CdMn(CO3)2 (space group R-3) / r2SCAN+U / shear modulus: 41.5 GPa / Young's modulus: 110 GPa / Poisson ratio: 0.33 / density: 4.38 g/cm³ / hydrostatic bulk modulus: 103 GPa / universal anisotropy index: 0.99
Ga2AlTe3 (space group C2/m) / r2SCAN+rVV10 / shear modulus: 13.9 GPa / Young's modulus: 34.6 GPa / Poisson ratio: 0.25 / density: 4.93 g/cm³ / hydrostatic bulk modulus: 19.0 GPa / universal anisotropy index: 2.9
ScMgCuZn (space group F-43m) / r2SCAN meta-GGA / shear modulus: 46.1 GPa / Young's modulus: 116 GPa / Poisson ratio: 0.26 / density: 4.93 g/cm³ / hydrostatic bulk modulus: 80.6 GPa / universal anisotropy index: 1.3
Y5Pt2As (space group I4/mcm) / r2SCAN meta-GGA / shear modulus: 22.7 GPa / Young's modulus: 61.8 GPa / Poisson ratio: 0.36 / density: 7.72 g/cm³ / hydrostatic bulk modulus: 74.7 GPa / universal anisotropy index: 3.8
Ti3NiRh2GaAl2 (space group Amm2) / r2SCAN meta-GGA / shear modulus: 82.4 GPa / Young's modulus: 213 GPa / Poisson ratio: 0.29 / density: 6.74 g/cm³ / hydrostatic bulk modulus: 170 GPa / universal anisotropy index: 0.07
Rb2ThSi3O9 (space group P63/m) / r2SCAN meta-GGA / shear modulus: 30.2 GPa / Young's modulus: 76.6 GPa / Poisson ratio: 0.27 / density: 4.25 g/cm³ / hydrostatic bulk modulus: 54.6 GPa / universal anisotropy index: 0.06
WSbOF9 (space group P4/n) / r2SCAN+rVV10 / shear modulus: 21 GPa / Young's modulus: 51 GPa
MoFeAl (space group I4mm) / r2SCAN meta-GGA / shear modulus: 104 GPa / Young's modulus: 260 GPa / Poisson ratio: 0.25 / density: 7.35 g/cm³ / hydrostatic bulk modulus: 173 GPa / universal anisotropy index: 1.1
YMg2Pd4Zn (space group R-3m) / r2SCAN meta-GGA / shear modulus: 17.4 GPa / Young's modulus: 49.2 GPa / Poisson ratio: 0.42 / density: 7.73 g/cm³ / hydrostatic bulk modulus: 99.4 GPa / universal anisotropy index: 7.6
SrCaAgIn (space group F-43m) / r2SCAN meta-GGA / shear modulus: 14.8 GPa / Young's modulus: 38.9 GPa / Poisson ratio: 0.31 / density: 4.96 g/cm³ / hydrostatic bulk modulus: 35.0 GPa / universal anisotropy index: 2.1
IrCu2Ga7 (space group P4/mnc) / r2SCAN meta-GGA / shear modulus: 55 GPa / Young's modulus: 142 GPa
Li6Cd5SnSb4 (space group I-4) / r2SCAN+rVV10 / shear modulus: 17 GPa / Young's modulus: 45 GPa